| formula | symmetry | case | theory | D(E) averaged from about 0.2 eV below to about 0.2 eV above EF [states/eV per atom] | strain energy [meV atom⁻¹] | shearing stress (τ) [GPa] |
|---|---|---|---|---|---|---|
| MgTiRh4Zn2 | P4/mmm, #123 | +1.2% shear deformation between [100] and [001] | GGA-PBEsol | 0.379 | 0.638 | 1.237 |